PBEsol+DMFT run on Co3InC (space group Pm-3m, #221) finished: γ = 11.340 mJ/(mol K²)
PBEsol+DMFT run on MoSeTe (space group P63mc) finished: γ = 1.887 mJ/(mol K²)
PBEsol+DMFT run on SrPdS2O (space group Cmcm) finished: γ = 8.390 mJ/(mol K²)
PBEsol+DMFT run on Ru2PtAl3 (space group P4/mmm, #123) finished: γ = 5.568 mJ/(mol K²)
PBEsol+DMFT run on Ru2O3 (space group Cmcm, #63) finished: γ = 10.735 mJ/(mol K²)
PBEsol+DMFT run on ZrW2CrN2 (space group P4mm, #99) finished: γ = 4.944 mJ/(mol K²)
PBEsol+DMFT run on CoVSe3 (space group P21/m) finished: γ = 15.255 mJ/(mol K²)
PBEsol+DMFT run on PtNi2Cu3 (space group P-6m2, #187), (11-20) face, 3.9 Å thick layer finished: γ = 33.942 mJ/(mol K²)